{"compound": "MnZnSi₂O₆ (010)", "space_group": "P2₁/c", "method": "r²SCAN+U", "surface formation energy [J m⁻²]": 0.88}
{"compound": "Rh₆ZrU", "space_group": "P4/mmm", "method": "r²SCAN", "mean atoms-in-molecules (AIM) charge on U [e]": 1.44, "mean atoms-in-molecules (AIM) charge on Zr [e]": 1.76, "mean atoms-in-molecules (AIM) charge on Rh [e]": -0.53}
{"compound": "C₆H₆S₅", "space_group": "P2₁/c", "method": "r²SCAN+rVV10", "mean atoms-in-molecules (AIM) charge on C [e]": -0.24, "mean atoms-in-molecules (AIM) charge on H [e]": 0.05, "mean atoms-in-molecules (AIM) charge on S [e]": 0.22}
{"compound": "Bi₆MgO₁₆S₂", "space_group": "C2", "system": "O-site N, site 4c at 0.12 0.68 0.17, in the growth that favours it most", "method": "r²SCAN with HSE06 band edges", "defect formation energy at the valence band maximum (q = +3) [eV]": -0.35, "defect formation energy at the valence band maximum (q = +2) [eV]": 0.03, "defect formation energy at the valence band maximum (q = 0) [eV]": 3.49, "defect formation energy at the valence band maximum (q = -1) [eV]": 4.86}
{"compound": "YNi4B2", "space_group": "P42/mnm", "method": "r²SCAN", "enthalpy of formation [eV atom⁻¹]": -0.40}
{"compound": "ThSrP₂S₈", "space_group": "P4₂/mbc", "system": "at 300 K", "method": "r²SCAN+rVV10", "frequency at 50% cumulative lattice thermal conductivity [1/cm]": 30, "frequency at 90% cumulative lattice thermal conductivity [1/cm]": 61}
{"compound": "USc₂Ag₂Se₆", "space_group": "C2/m", "method": "r²SCAN+rVV10", "U spin moment magnitude (with SOC) [μB]": 1.86}
{"compound": "WMgSr₂O₆", "space_group": "Fm3̄m", "system": "mobile holes (h⁺)", "method": "HSE06 with spin–orbit coupling", "Seebeck coefficient at 900 K and a carrier concentration of 1e+18 cm⁻³ [uV/K]": 844, "Seebeck coefficient at 900 K and a carrier concentration of 1e+19 cm⁻³ [uV/K]": 645, "Seebeck coefficient at 900 K and a carrier concentration of 1e+20 cm⁻³ [uV/K]": 447, "Seebeck coefficient at 900 K and a carrier concentration of 1e+21 cm⁻³ [uV/K]": 250}
{"compound": "CrScMnLi₂O₅", "space_group": "Cc", "method": "r²SCAN", "atomic volume [Å3/atom]": 10.0}
{"compound": "BaCr2Nb2O11", "space_group": "C2", "method": "r²SCAN+U shifted to the HSE06 gap", "n(589 nm) at 47° from the a axis": 2.43, "refractive index n along [010] at λ = 589 nm": 2.47, "RI at 589 nm (28° from the c axis)": 2.47}
{"compound": "AmCrO₃", "space_group": "Pnma", "method": "r²SCAN+U", "electron density-of-states effective mass [m_0]": 5.7, "CB effective density of states at room temperature [cm⁻³]": 3.5e+20, "energy distance to the next-lowest conduction band with the same spin orientation [eV]": 0.00, "E_CBM(opposite spin) − E_CBM [eV]": 1.52, "hole effective mass mh* [m_0]": 3.4, "valence band DOS mass [m_0]": 2.7}
{"compound": "Y₄SiGeS₂", "space_group": "I4̄m2", "method": "PBEsol", "remark": "without LO-TO splitting", "highest phonon wavenumber at q = 0 (without LO–TO splitting) [1/cm]": 299}
{"compound": "tetragonal Y₂Ge₂O₇", "system": "n-type carriers", "method": "r²SCAN with spin–orbit coupling", "Seebeck coefficient at 600 K and a carrier concentration of 1e+18 cm⁻³ [uV/K]": -489, "Seebeck coefficient at 600 K and a carrier concentration of 1e+19 cm⁻³ [uV/K]": -294, "Seebeck coefficient at 600 K and a carrier concentration of 1e+20 cm⁻³ [uV/K]": -123}
{"compound": "SnZnPdRh", "space_group": "F4̄3m", "method": "r²SCAN", "enthalpy of formation [eV atom⁻¹]": -0.46}
{"compound": "MnZr₆Si₂", "space_group": "P6̄2m", "method": "r²SCAN", "μ_Mn [μB]": 2.72}
{"compound": "CrSi2-type TaGe₂", "system": "at 600 K", "method": "r²SCAN", "frequency at 50% cumulative lattice thermal conductivity [1/cm]": 69, "frequency at 90% cumulative lattice thermal conductivity [1/cm]": 145}